{"compound": "LiGdPtSn", "space_group": "No. 216", "method": "r²SCAN", "5d-projected electron count per Gd site in the occupied bands": 2.5, "mean energy of the filled gadolinium 5d states measured from the valence band edge [eV]": -2.44, "4f-projected electron count per Gd site in the occupied bands": 7.0, "mean energy of the filled gadolinium 4f states measured from the valence band edge [eV]": -5.05, "5d-projected electron count per Pt site in the occupied bands": 9.0, "mean energy of the filled platinum 5d states measured from the valence band edge [eV]": -3.41}
{"compound": "ScPd2Zn3", "space_group": "No. 191", "method": "r²SCAN", "reflectance trough wavelength [nm]": 530, "reflectance R(λ_dip) [%]": 42}